At the DFT (r2SCAN) level, LaOBr (lanthanum oxybromide) (P4/nmm, no. 129) shows a conventional cell volume (6 atoms) of 130.9 Å³. At the DFT-LDA level, Sc₂B₃N₅ (C2, no. 5) shows a conventional cell volume of 168.7 Å³ and a number of formula units Z of 2. At the optB88-vdW level, cubic double perovskite cesium silver indium bromide shows a conventional cell volume of 1383 Å³ and a number of formula units Z of 4. According to revPBE, AuCu3-type LuPd₃ has a conventional cell volume (4 atoms) of 70.34 Å³. At the DFT (PBE) level, Hf₄Si₄P₂ICl (I4mm, no. 107) (remark: doubtful: it relaxed to a cell whose proportions differ from the given one's by over 8%) shows a conventional cell volume of 460.1 Å³ and a number of atoms in the cell of 24. At the DFT (r2SCAN) level, InBO₂ (R3̄c, no. 167) shows a conventional cell volume (hexagonal axes, Z = 18) of 1165 Å³. According to SCAN, Hf2Au (I4/mmm) has a conventional cell volume of 118.0 Å³, a number of formula units Z of 2 and a volume per atom of 19.67 Å³. At the HISS level, Pb₃ZnSe₂Te₂ (Amm2, no. 38) shows a conventional cell volume (16 atoms) of 497.3 Å³. At the MACE-MPA-0 (machine-learned potential) level, NaBaSr₃Ta₃O₁₂ (R3̄m, no. 166) shows a conventional cell volume (hexagonal axes, Z = 3) of 844.4 Å³. According to AM05, AgCu₂Al₂ (R3m, no. 160) has a conventional cell volume (hexagonal axes) of 210.6 Å³ and a number of formula units Z of 3. At the DFT (PBEsol) level, InSb (indium antimonide) shows a conventional cell volume (Z = 4) of 277.4 Å³. At the rev-vdW-DF2 level, 1T-PtSe2 (P-3m1) shows a conventional cell volume of 62.73 Å³, a number of formula units Z of 1 and a volume per atom of 20.91 Å³. At the DFT (r2SCAN) level, NiPt2Hg2 (I4/mmm) shows a conventional cell volume (10 atoms) of 169.7 Å³. At the PET-OMat-S (machine-learned potential) level, LiScAuTl (F4̄3m, no. 216) shows a conventional cell volume of 301.9 Å³ and a number of atoms in the cell of 16. At the DFT (r2SCAN) level, LaLuAl₂O₆ (P3̄m1, no. 164) shows a conventional cell volume (10 atoms) of 123.8 Å³. At the PET-OMat-S (machine-learned potential) level, In₄AuAlAs₅P (Cm, no. 8) shows a conventional cell volume of 653.8 Å³ and a number of atoms in the cell of 24.